First-principles data

r²SCAN+rVV10 predicts that monoclinic Cs3NaNp2Te6 (C2/m, no. 12) has a mean atoms-in-molecules (AIM) basin volume for Cs of 40.5 Å3, a mean atoms-in-molecules (AIM) basin volume for Na of 10.6 Å3, a mean atoms-in-molecules (AIM) basin volume for Np of 22.7 Å3 and a mean atoms-in-molecules (AIM) basin volume for Te of 50.6 Å3.
DFT (r2SCAN) predicts that tetragonal V3CrMn2 (P4/mmm, no. 123) has a mean atoms-in-molecules (AIM) basin volume for V of 11.3 Å3, a mean atoms-in-molecules (AIM) basin volume for Cr of 13.8 Å3 and a mean atoms-in-molecules (AIM) basin volume for Mn of 14.6 Å3.
r²SCAN+rVV10 gives cubic Fr2TlYI6 (Fm-3m, no. 225) a mean atoms-in-molecules (AIM) basin volume for Fr of 52.3 Å3, a mean atoms-in-molecules (AIM) basin volume for Tl of 29.7 Å3, a mean atoms-in-molecules (AIM) basin volume for Y of 15.6 Å3 and a mean atoms-in-molecules (AIM) basin volume for I of 56.4 Å3.
DFT (r2SCAN) predicts that rhombohedral K2GeTe3O12 (R-3m, no. 166) has a mean atoms-in-molecules (AIM) basin volume for K of 21.9 Å3, a mean atoms-in-molecules (AIM) basin volume for Ge of 5.9 Å3, a mean atoms-in-molecules (AIM) basin volume for Te of 8.4 Å3 and a mean atoms-in-molecules (AIM) basin volume for O of 14.4 Å3.
r²SCAN+rVV10 gives triclinic C26H26Cl4P2W (P-1, no. 2) a mean atoms-in-molecules (AIM) basin volume for W of 13.7 Å3, a mean atoms-in-molecules (AIM) basin volume for C of 11.7 Å3, a mean atoms-in-molecules (AIM) basin volume for P of 11.0 Å3, a mean atoms-in-molecules (AIM) basin volume for H of 6.6 Å3 and a mean atoms-in-molecules (AIM) basin volume for Cl of 29.8 Å3.
DFT (r2SCAN) predicts that cubic Cu3(PF6)F6 (Im-3m, no. 229) has a mean atoms-in-molecules (AIM) basin volume for Cu of 8.1 Å3, a mean atoms-in-molecules (AIM) basin volume for P of 2.1 Å3 and a mean atoms-in-molecules (AIM) basin volume for F of 14.2 Å3.
DFT (r2SCAN) predicts that CaAu2Ga (R-3m) has a mean atoms-in-molecules (AIM) basin volume for Ca of 14.0 Å3, a mean atoms-in-molecules (AIM) basin volume for Au of 27.5 Å3 and a mean atoms-in-molecules (AIM) basin volume for Ga of 16.8 Å3.
DFT (r2SCAN) predicts that hexagonal CeAuPb (P63/mmc, no. 194) has a mean atoms-in-molecules (AIM) basin volume for Ce of 23.0 Å3, a mean atoms-in-molecules (AIM) basin volume for Au of 27.9 Å3 and a mean atoms-in-molecules (AIM) basin volume for Pb of 29.3 Å3.
r²SCAN+rVV10 predicts that monoclinic Tl5AsSe (P21/m, no. 11) has a mean atoms-in-molecules (AIM) basin volume for Tl of 31.1 Å3, a mean atoms-in-molecules (AIM) basin volume for As of 27.4 Å3 and a mean atoms-in-molecules (AIM) basin volume for Se of 30.4 Å3.
r²SCAN+U predicts that triclinic MgTi2O4 (P1, no. 1) has a mean atoms-in-molecules (AIM) basin volume for Mg of 5.0 Å3, a mean atoms-in-molecules (AIM) basin volume for Ti of 8.3 Å3 and a mean atoms-in-molecules (AIM) basin volume for O of 14.1 Å3.
r²SCAN+rVV10 gives monoclinic La3AsTe2 (C2/m, no. 12) a mean atoms-in-molecules (AIM) basin volume for La of 24.2 Å3, a mean atoms-in-molecules (AIM) basin volume for As of 36.1 Å3 and a mean atoms-in-molecules (AIM) basin volume for Te of 42.5 Å3.
r²SCAN+rVV10 gives CH5N5O (Fdd2) a mean atoms-in-molecules (AIM) basin volume for C of 4.6 Å3, a mean atoms-in-molecules (AIM) basin volume for H of 2.5 Å3, a mean atoms-in-molecules (AIM) basin volume for O of 17.9 Å3 and a mean atoms-in-molecules (AIM) basin volume for N of 13.6 Å3.
r²SCAN+rVV10 predicts that monoclinic Fr2MnVS4 (C2/c, no. 15) has a mean atoms-in-molecules (AIM) basin volume for Fr of 42.2 Å3, a mean atoms-in-molecules (AIM) basin volume for Mn of 13.4 Å3, a mean atoms-in-molecules (AIM) basin volume for V of 10.0 Å3 and a mean atoms-in-molecules (AIM) basin volume for S of 34.2 Å3.
r²SCAN+U+rVV10 gives monoclinic HgMn2SnCl8 (P2/m, no. 10) a mean atoms-in-molecules (AIM) basin volume for Hg of 19.8 Å3, a mean atoms-in-molecules (AIM) basin volume for Mn of 11.6 Å3, a mean atoms-in-molecules (AIM) basin volume for Sn of 21.4 Å3 and a mean atoms-in-molecules (AIM) basin volume for Cl of 29.1 Å3.
DFT (r2SCAN) predicts that YPd4Zn2Al (R-3m) has a mean atoms-in-molecules (AIM) basin volume for Y of 13.9 Å3, a mean atoms-in-molecules (AIM) basin volume for Pd of 20.2 Å3, a mean atoms-in-molecules (AIM) basin volume for Zn of 13.2 Å3 and a mean atoms-in-molecules (AIM) basin volume for Al of 6.7 Å3.
DFT (r2SCAN) predicts that SrAg2In (Pnma) has a mean atoms-in-molecules (AIM) basin volume for Sr of 21.0 Å3, a mean atoms-in-molecules (AIM) basin volume for Ag of 27.1 Å3 and a mean atoms-in-molecules (AIM) basin volume for In of 26.0 Å3.
r²SCAN+U gives tetragonal BaCrSi4O10 (P4/ncc, no. 130) a mean atoms-in-molecules (AIM) basin volume for Ba of 24.5 Å3, a mean atoms-in-molecules (AIM) basin volume for Cr of 16.6 Å3, a mean atoms-in-molecules (AIM) basin volume for Si of 2.7 Å3 and a mean atoms-in-molecules (AIM) basin volume for O of 17.6 Å3.
DFT (r2SCAN) gives orthorhombic CaCuSn3 (Cmmm, no. 65) a mean atoms-in-molecules (AIM) basin volume for Ca of 15.7 Å3, a mean atoms-in-molecules (AIM) basin volume for Cu of 17.9 Å3 and a mean atoms-in-molecules (AIM) basin volume for Sn of 30.5 Å3.
DFT (r2SCAN) predicts that rhombohedral Hf2VCr3 (R-3m, no. 166) has a mean atoms-in-molecules (AIM) basin volume for Hf of 15.3 Å3, a mean atoms-in-molecules (AIM) basin volume for V of 14.1 Å3 and a mean atoms-in-molecules (AIM) basin volume for Cr of 16.2 Å3.
r²SCAN+U gives Ra2NiF6 (I4/mmm) a mean atoms-in-molecules (AIM) basin volume for Ra of 26.0 Å3, a mean atoms-in-molecules (AIM) basin volume for Ni of 8.7 Å3 and a mean atoms-in-molecules (AIM) basin volume for F of 13.6 Å3.
DFT (r2SCAN) gives Mg6Ag10Zn (P-31m) a mean atoms-in-molecules (AIM) basin volume for Mg of 6.2 Å3, a mean atoms-in-molecules (AIM) basin volume for Ag of 24.8 Å3 and a mean atoms-in-molecules (AIM) basin volume for Zn of 22.5 Å3.
DFT (r2SCAN) predicts that trigonal Y2Au4In3 (P-3m1, no. 164) has a mean atoms-in-molecules (AIM) basin volume for Y of 15.0 Å3, a mean atoms-in-molecules (AIM) basin volume for Au of 25.4 Å3 and a mean atoms-in-molecules (AIM) basin volume for In of 21.1 Å3.
DFT (r2SCAN) predicts that orthorhombic Ga5As2PS3 (Pmm2, no. 25) has a mean atoms-in-molecules (AIM) basin volume for Ga of 14.6 Å3, a mean atoms-in-molecules (AIM) basin volume for As of 28.0 Å3, a mean atoms-in-molecules (AIM) basin volume for P of 25.9 Å3 and a mean atoms-in-molecules (AIM) basin volume for S of 30.3 Å3.
DFT (r2SCAN) gives monoclinic K5NaO3 (C2/m, no. 12) a mean atoms-in-molecules (AIM) basin volume for K of 23.8 Å3, a mean atoms-in-molecules (AIM) basin volume for Na of 12.2 Å3 and a mean atoms-in-molecules (AIM) basin volume for O of 25.5 Å3.
DFT (r2SCAN) gives antiperovskite Er3AlC a mean atoms-in-molecules (AIM) basin volume for Er of 17.8 Å3, a mean atoms-in-molecules (AIM) basin volume for Al of 40.3 Å3 and a mean atoms-in-molecules (AIM) basin volume for C of 17.4 Å3.
DFT (r2SCAN) gives trigonal YZnAlGe2 (P3m1, no. 156) a mean atoms-in-molecules (AIM) basin volume for Y of 16.1 Å3, a mean atoms-in-molecules (AIM) basin volume for Zn of 16.1 Å3, a mean atoms-in-molecules (AIM) basin volume for Al of 9.0 Å3 and a mean atoms-in-molecules (AIM) basin volume for Ge of 30.5 Å3.
DFT (r2SCAN) predicts that monoclinic Zr2Fe2Ni5 (C2/m, no. 12) has a mean atoms-in-molecules (AIM) basin volume for Zr of 13.2 Å3, a mean atoms-in-molecules (AIM) basin volume for Fe of 12.1 Å3 and a mean atoms-in-molecules (AIM) basin volume for Ni of 13.5 Å3.
r²SCAN+rVV10 predicts that NaNbOBr4 (C2) has a mean atoms-in-molecules (AIM) basin volume for Na of 10.5 Å3, a mean atoms-in-molecules (AIM) basin volume for Nb of 11.1 Å3, a mean atoms-in-molecules (AIM) basin volume for O of 14.7 Å3 and a mean atoms-in-molecules (AIM) basin volume for Br of 36.0 Å3.
DFT (r2SCAN) predicts that orthorhombic MgIr2In2 (Immm, no. 71) has a mean atoms-in-molecules (AIM) basin volume for Mg of 5.7 Å3, a mean atoms-in-molecules (AIM) basin volume for Ir of 24.7 Å3 and a mean atoms-in-molecules (AIM) basin volume for In of 17.7 Å3.
r²SCAN+rVV10 predicts that monoclinic C6H2Cl3OTl (C2/c, no. 15) has a mean atoms-in-molecules (AIM) basin volume for Tl of 28.9 Å3, a mean atoms-in-molecules (AIM) basin volume for H of 6.0 Å3, a mean atoms-in-molecules (AIM) basin volume for C of 9.4 Å3, a mean atoms-in-molecules (AIM) basin volume for O of 14.1 Å3 and a mean atoms-in-molecules (AIM) basin volume for Cl of 27.6 Å3.
r²SCAN+rVV10 gives In2Te3 (C2/m) a mean atoms-in-molecules (AIM) basin volume for In of 19.9 Å3 and a mean atoms-in-molecules (AIM) basin volume for Te of 40.9 Å3.
DFT (r2SCAN) gives monoclinic InVO4 (C2/m) a mean atoms-in-molecules (AIM) basin volume for In of 11.8 Å3, a mean atoms-in-molecules (AIM) basin volume for V of 7.6 Å3 and a mean atoms-in-molecules (AIM) basin volume for O of 15.8 Å3.